DFT results

Calculations on monoclinic Y2Ru2Sn2C [C2/m] with DFT-r2SCAN yield an ω_p of 3.32 eV, a Fermi-surface rms average of v_F of 4.04 ×10⁵ m/s, a ρλ of 19.4 ×10⁻¹⁶ Ω m², a plasma frequency along the direction where it is lowest of 2.35 eV, an ω_p,max of 4.19 eV and a product of resistivity and electron mean free path along the most favourable axis of 13.0 ×10⁻¹⁶ Ω m².
With DFT-r2SCAN, we obtain for orthorhombic ScPtAlSi [Cmc21] an ω_p of 3.78 eV, a Fermi-surface rms average of v_F of 6.03 ×10⁵ m/s, a ρλ of 22.4 ×10⁻¹⁶ Ω m², a plasma frequency along the direction where it is lowest of 3.58 eV, an ω_p,max of 3.91 eV and a product of resistivity and electron mean free path along the most favourable axis of 20.3 ×10⁻¹⁶ Ω m².
Calculations on orthorhombic CaMg2Zn [Cmcm] with DFT-r2SCAN yield an ω_p of 5.03 eV, a Fermi-surface rms average of v_F of 6.82 ×10⁵ m/s, a ρλ of 14.5 ×10⁻¹⁶ Ω m², a plasma frequency along the direction where it is lowest of 4.40 eV, an ω_p,max of 5.51 eV and a product of resistivity and electron mean free path along the most favourable axis of 12.7 ×10⁻¹⁶ Ω m².
With DFT-r2SCAN, we obtain for ScCo2Si4 [Pnma] an ω_p of 3.24 eV, a Fermi-surface rms average of v_F of 4.70 ×10⁵ m/s, a ρλ of 23.0 ×10⁻¹⁶ Ω m², a plasma frequency along the direction where it is lowest of 1.73 eV, an ω_p,max of 4.86 eV and a product of resistivity and electron mean free path along the most favourable axis of 10.7 ×10⁻¹⁶ Ω m².
With DFT-r2SCAN, we obtain for hexagonal YRh2Si [P63/mmc] an ω_p of 3.11 eV, a Fermi-surface rms average of v_F of 4.61 ×10⁵ m/s, a ρλ of 25.9 ×10⁻¹⁶ Ω m², a plasma frequency along the direction where it is lowest of 1.74 eV, an ω_p,max of 4.80 eV and a product of resistivity and electron mean free path along the most favourable axis of 12.2 ×10⁻¹⁶ Ω m².
With DFT-r2SCAN, we obtain for tetragonal Y2Pd4Ga3Sn [P-4m2] an ω_p of 4.41 eV, a Fermi-surface rms average of v_F of 5.00 ×10⁵ m/s, a ρλ of 13.7 ×10⁻¹⁶ Ω m², a plasma frequency along the direction where it is lowest of 3.38 eV, an ω_p,max of 4.84 eV and a product of resistivity and electron mean free path along the most favourable axis of 11.1 ×10⁻¹⁶ Ω m².
With r2SCAN+rVV10, we obtain for monoclinic Ca8NiCu2 [C2/m] an ω_p of 2.55 eV, a Fermi-surface rms average of v_F of 3.29 ×10⁵ m/s, a ρλ of 27.2 ×10⁻¹⁶ Ω m², a plasma frequency along the direction where it is lowest of 2.16 eV, an ω_p,max of 2.95 eV and a product of resistivity and electron mean free path along the most favourable axis of 21.1 ×10⁻¹⁶ Ω m².
Calculations on orthorhombic TiMo2Ge6 [C222] with DFT-r2SCAN yield an ω_p of 1.95 eV, a Fermi-surface rms average of v_F of 2.62 ×10⁵ m/s, a ρλ of 37.5 ×10⁻¹⁶ Ω m², a plasma frequency along the direction where it is lowest of 1.94 eV, an ω_p,max of 1.95 eV and a product of resistivity and electron mean free path along the most favourable axis of 34.8 ×10⁻¹⁶ Ω m².